SnTe2Se6 in C2/m, no. 12, 300 K by r2SCAN+rVV10 → lattice thermal conductivity (a) 2.1 W/(m K), lattice thermal conductivity (b) 3.8 W/(m K), lattice thermal conductivity (c) 1.9 W/(m K)
potassium hafnium oxide (K4Hf5O12) in P-3m1, no. 164, 300 K by r²SCAN → lattice thermal conductivity (a) 4.5 W/(m K), lattice thermal conductivity (b) 4.5 W/(m K), lattice thermal conductivity (c) 3.1 W/(m K)
CaPd(CO3)2 in R-3, at 300 K by r²SCAN → lattice thermal conductivity (a) 5.8 W/(m K), lattice thermal conductivity (b) 5.8 W/(m K), lattice thermal conductivity (c) 5.0 W/(m K)
barium magnesium vanadium fluoride (BaMgVF6) in P-31c, no. 163, 300 K by r2SCAN+U → lattice thermal conductivity 2.0 W/(m K), isotopically pure lattice thermal conductivity 2.0 W/(m K), lattice thermal conductivity in 100 nm grains 1.7 W/(m K), lattice thermal diffusivity 0.86 mm²/s, isochoric heat capacity 2.28 MJ/(m³ K), heat capacity weighted anharmonic linewidth percent of frequency 4.0
sodium calcium vanadium oxide (Na2CaV4O12) in P4/nbm, no. 125, 300 K by r²SCAN → lattice thermal conductivity 2.1 W/(m K), isotopically pure lattice thermal conductivity 2.1 W/(m K), lattice thermal conductivity in 100 nm grains 1.9 W/(m K), lattice thermal diffusivity 0.96 mm²/s, isochoric heat capacity 2.21 MJ/(m³ K), heat capacity weighted anharmonic linewidth percent of frequency 3.8
Ba2GeP2 in P2_1/c, no. 14, 600 K by r2SCAN+rVV10 → lattice thermal conductivity (a) 1.1 W/(m K), lattice thermal conductivity (b) 1.2 W/(m K), lattice thermal conductivity (c) 1.2 W/(m K)
SrCuF4 in I4/mcm, at 300 K by r²SCAN → lattice thermal conductivity (a) 3.6 W/(m K), lattice thermal conductivity (b) 3.6 W/(m K), lattice thermal conductivity (c) 3.7 W/(m K)
ordered W0.5Mo0.5 in Fd-3m, no. 227, 600 K by r²SCAN (remark: metallic, and in good metals electrons carry most of the heat; by r2SCAN, their part is 120 W/(m K) at 300 K; the lattice part leaves out scattering by electrons, so may be too high) → lattice thermal conductivity 20 W/(m K), isotopically pure lattice thermal conductivity 23 W/(m K), lattice thermal conductivity in 100 nm grains 13 W/(m K), lattice thermal diffusivity 7.9 mm²/s, isochoric heat capacity 2.58 MJ/(m³ K), heat capacity weighted anharmonic linewidth percent of frequency 0.26